Computed values

At the r²SCAN0 level, the rubidium thallium copper iodide RbTlCu2I4 in I222 shows a unit cell volume (Z = 2) of 628.9 Å³.
According to r²SCAN+D3(BJ), C5H4N2Se2 in P21/m has a unit cell volume of 306.5 Å³ and a number of formula units Z of 2.
According to r²SCAN, SrFeAsO in I-4m2 has a unit cell volume (Z = 4) of 287.2 Å³.
At the vdW-DF-cx level, WC-type NbN in P-6m2 shows a unit cell volume of 21.43 Å³ and a number of formula units Z of 1.
At the r²SCAN level, the iron nickel silicide FeNiSi in Pnma shows a unit cell volume (12 atoms) of 133.3 Å³.
At the GGA-PBEsol level, fluorite-type NbH2 shows a unit cell volume of 92.03 Å³ and a number of formula units Z of 4.
According to PET-MAD-S 1.6 (machine-learned potential), In7As2Sb5 in R3m has a unit cell volume (hexagonal axes, Z = 3) of 1387 Å³.
At the GGA-PBE level, intermetallic RhCu2Al6 in C2/m shows a unit cell volume (18 atoms) of 298.9 Å³ and a volume per atom of 16.60 Å³.
According to HSE, the strontium lead oxide SrPbO3 in I4/mcm has a unit cell volume (Z = 4) of 291.8 Å³ and a volume per atom of 14.59 Å³.
According to r²SCAN, B1 InSe has a unit cell volume of 201.4 Å³ and a number of atoms in the cell of 8.
At the PET-OMAD-S (machine-learned potential) level, epsilon-Fe2N-type W2C shows a unit cell volume (9 atoms) of 111.2 Å³ and a volume per atom of 12.35 Å³.
According to HSE06+D3, YCd(OH)3Cl2 in P2_1/m has a unit cell volume of 561.6 Å³, a number of atoms in the cell of 40 and a volume per atom of 14.04 Å³.